First-principles data

DFT (r2SCAN) predicts that La3Ni6Sb5 (Pmmn, orthorhombic) has a Fermi-level DOS projected onto La 5d orbitals (per eV per La atom) of 0.58, a Fermi-level DOS projected onto La 4f orbitals (per eV per La atom) of 0.093, a Fermi-level DOS projected onto Ni 3d orbitals (per eV per Ni atom) of 0.74, a Fermi-level DOS projected onto Sb 5s orbitals (per eV per Sb atom) of 0.021 and a Fermi-level DOS projected onto Sb 5p orbitals (per eV per Sb atom) of 0.38.

DFT (r2SCAN) predicts that HfZrAs2Se2 (Imm2, orthorhombic) has a Fermi-level DOS projected onto Hf 5d orbitals (per eV per Hf atom) of 0.20, a Fermi-level DOS projected onto Zr 4d orbitals (per eV per Zr atom) of 0.22, a Fermi-level DOS projected onto As 4s orbitals (per eV per As atom) of 0.003, a Fermi-level DOS projected onto As 4p orbitals (per eV per As atom) of 0.13 and a Fermi-level DOS projected onto Se 4p orbitals (per eV per Se atom) of 0.053.

DFT (r2SCAN) gives YNi2In5 (Immm, orthorhombic) a Fermi-level DOS projected onto Y 4d orbitals (per eV per Y atom) of 0.54, a Fermi-level DOS projected onto Ni 3d orbitals (per eV per Ni atom) of 0.39, a Fermi-level DOS projected onto In 5s orbitals (per eV per In atom) of 0.053 and a Fermi-level DOS projected onto In 5p orbitals (per eV per In atom) of 0.21.

DFT (r2SCAN) predicts that LaCuAuSn2 (P4/nmm, tetragonal) has a Fermi-level DOS projected onto La 5d orbitals (per eV per La atom) of 0.55, a Fermi-level DOS projected onto La 4f orbitals (per eV per La atom) of 0.12, a Fermi-level DOS projected onto Cu 3d orbitals (per eV per Cu atom) of 0.095, a Fermi-level DOS projected onto Au 5d orbitals (per eV per Au atom) of 0.11, a Fermi-level DOS projected onto Sn 5s orbitals (per eV per Sn atom) of 0.043 and a Fermi-level DOS projected onto Sn 5p orbitals (per eV per Sn atom) of 0.37.

DFT (r2SCAN) predicts that Mn2As3 (R-3c, rhombohedral) has a Fermi-level DOS projected onto Mn 3d orbitals (per eV per Mn atom) of 0.42, a Fermi-level DOS projected onto As 4s orbitals (per eV per As atom) of 0.017 and a Fermi-level DOS projected onto As 4p orbitals (per eV per As atom) of 0.26.

DFT (r2SCAN) gives AgSe2 (Pnnm, orthorhombic) a Fermi-level DOS projected onto Ag 4d orbitals (per eV per Ag atom) of 0.22 and a Fermi-level DOS projected onto Se 4p orbitals (per eV per Se atom) of 0.53.

DFT (r2SCAN) predicts that PdAg4Au (C2/m, monoclinic) has a Fermi-level DOS projected onto Pd 4d orbitals (per eV per Pd atom) of 0.22, a Fermi-level DOS projected onto Ag 4d orbitals (per eV per Ag atom) of 0.042 and a Fermi-level DOS projected onto Au 5d orbitals (per eV per Au atom) of 0.065.

DFT (r2SCAN) gives Ce3NiPt2InSn2 (Amm2, orthorhombic) a Fermi-level DOS projected onto Sn 5s orbitals (per eV per Sn atom) of 0.017 and a Fermi-level DOS projected onto Sn 5p orbitals (per eV per Sn atom) of 0.16.

DFT (r2SCAN) gives Nb4FeNi (P4/mcc) a Fermi-level DOS projected onto Nb 4d orbitals (per eV per Nb atom) of 0.89, a Fermi-level DOS projected onto Fe 3d orbitals (per eV per Fe atom) of 0.67 and a Fermi-level DOS projected onto Ni 3d orbitals (per eV per Ni atom) of 0.32.

DFT (r2SCAN) predicts that CaAgZn2 (Cmcm, orthorhombic) has a Fermi-level DOS projected onto Ca 3d orbitals (per eV per Ca atom) of 0.69, a Fermi-level DOS projected onto Ag 4d orbitals (per eV per Ag atom) of 0.036 and a Fermi-level DOS projected onto Zn 3d orbitals (per eV per Zn atom) of 0.007.

DFT (r2SCAN) predicts that YHfPt2 (P2_1/m, monoclinic) has a Fermi-level DOS projected onto Y 4d orbitals (per eV per Y atom) of 0.48, a Fermi-level DOS projected onto Hf 5d orbitals (per eV per Hf atom) of 0.53 and a Fermi-level DOS projected onto Pt 5d orbitals (per eV per Pt atom) of 0.13.

DFT (r2SCAN) predicts that Ag2Au (Cmcm, orthorhombic) has a Fermi-level DOS projected onto Ag 4d orbitals (per eV per Ag atom) of 0.044 and a Fermi-level DOS projected onto Au 5d orbitals (per eV per Au atom) of 0.067.

DFT (r2SCAN) predicts that MnCoAl2 (P4/mmm, tetragonal) has a Fermi-level DOS projected onto Mn 3d orbitals (per eV per Mn atom) of 0.54, a Fermi-level DOS projected onto Co 3d orbitals (per eV per Co atom) of 0.36 and a Fermi-level DOS projected onto Al 3p orbitals (per eV per Al atom) of 0.14.

DFT (r2SCAN) gives TiVRu2 (P4/mmm, tetragonal) a Fermi-level DOS projected onto Ti 3d orbitals (per eV per Ti atom) of 0.52, a Fermi-level DOS projected onto V 3d orbitals (per eV per V atom) of 1.64 and a Fermi-level DOS projected onto Ru 4d orbitals (per eV per Ru atom) of 0.42.

DFT (r2SCAN) gives Hf4CoAg (P4/mmm, tetragonal) a Fermi-level DOS projected onto Hf 5d orbitals (per eV per Hf atom) of 0.51, a Fermi-level DOS projected onto Co 3d orbitals (per eV per Co atom) of 0.41 and a Fermi-level DOS projected onto Ag 4d orbitals (per eV per Ag atom) of 0.038.

DFT (r2SCAN) predicts that FePd6Cu5 (Cmmm) has a Fermi-level DOS projected onto Fe 3d orbitals (per eV per Fe atom) of 0.74, a Fermi-level DOS projected onto Pd 4d orbitals (per eV per Pd atom) of 0.17 and a Fermi-level DOS projected onto Cu 3d orbitals (per eV per Cu atom) of 0.14.

DFT (r2SCAN) predicts that Sr2RhAu3Ga4 (P-4m2, tetragonal) has a Fermi-level DOS projected onto Sr 4d orbitals (per eV per Sr atom) of 0.45, a Fermi-level DOS projected onto Rh 4d orbitals (per eV per Rh atom) of 1.12, a Fermi-level DOS projected onto Au 5d orbitals (per eV per Au atom) of 0.13, a Fermi-level DOS projected onto Ga 4s orbitals (per eV per Ga atom) of 0.052 and a Fermi-level DOS projected onto Ga 4p orbitals (per eV per Ga atom) of 0.50.

r2SCAN+rVV10 predicts that AgGeTeS (Cm, monoclinic) has a Fermi-level DOS projected onto Ag 4d orbitals (per eV per Ag atom) of 0.046, a Fermi-level DOS projected onto Ge 4s orbitals (per eV per Ge atom) of 0.10, a Fermi-level DOS projected onto Ge 4p orbitals (per eV per Ge atom) of 0.13, a Fermi-level DOS projected onto Te 5s orbitals (per eV per Te atom) of 0.021, a Fermi-level DOS projected onto Te 5p orbitals (per eV per Te atom) of 0.24 and a Fermi-level DOS projected onto S 3p orbitals (per eV per S atom) of 0.12.

DFT (r2SCAN) predicts that BaAu4Ga4 (P4_2/nmc, tetragonal) has a Fermi-level DOS projected onto Ba 5d orbitals (per eV per Ba atom) of 0.55, a Fermi-level DOS projected onto Au 5d orbitals (per eV per Au atom) of 0.099, a Fermi-level DOS projected onto Ga 4s orbitals (per eV per Ga atom) of 0.090 and a Fermi-level DOS projected onto Ga 4p orbitals (per eV per Ga atom) of 0.48.

r2SCAN+rVV10 predicts that Rb3CaCe2Se6 (C2/m) has a Fermi-level DOS projected onto Ca 3d orbitals (per eV per Ca atom) of 0.005, a Fermi-level DOS projected onto Ce 5d orbitals (per eV per Ce atom) of 0.003, a Fermi-level DOS projected onto Ce 4f orbitals (per eV per Ce atom) of 5.44 and a Fermi-level DOS projected onto Se 4p orbitals (per eV per Se atom) of 0.003.

DFT (r2SCAN) predicts that ZrMoSi (I4/mmm, tetragonal) has a Fermi-level DOS projected onto Zr 4d orbitals (per eV per Zr atom) of 0.49, a Fermi-level DOS projected onto Mo 4d orbitals (per eV per Mo atom) of 0.66 and a Fermi-level DOS projected onto Si 3p orbitals (per eV per Si atom) of 0.16.

r2SCAN+rVV10 gives Ca2InSbAs (P2_1/m, monoclinic) a Fermi-level DOS projected onto Ca 3d orbitals (per eV per Ca atom) of 0.093, a Fermi-level DOS projected onto In 5s orbitals (per eV per In atom) of 0.067, a Fermi-level DOS projected onto In 5p orbitals (per eV per In atom) of 0.17, a Fermi-level DOS projected onto Sb 5s orbitals (per eV per Sb atom) of 0.031, a Fermi-level DOS projected onto Sb 5p orbitals (per eV per Sb atom) of 0.26 and a Fermi-level DOS projected onto As 4s orbitals (per eV per As atom) of 0.002.

DFT (r2SCAN) predicts that Mn2Au3Zn (Cmmm, orthorhombic) has a Fermi-level DOS projected onto Mn 3d orbitals (per eV per Mn atom) of 0.31, a Fermi-level DOS projected onto Au 5d orbitals (per eV per Au atom) of 0.060 and a Fermi-level DOS projected onto Zn 3d orbitals (per eV per Zn atom) of 0.005.

DFT (r2SCAN) gives YPd5Ga2 (I4/mmm, tetragonal) a Fermi-level DOS projected onto Y 4d orbitals (per eV per Y atom) of 0.24, a Fermi-level DOS projected onto Pd 4d orbitals (per eV per Pd atom) of 0.15, a Fermi-level DOS projected onto Ga 4s orbitals (per eV per Ga atom) of 0.033 and a Fermi-level DOS projected onto Ga 4p orbitals (per eV per Ga atom) of 0.26.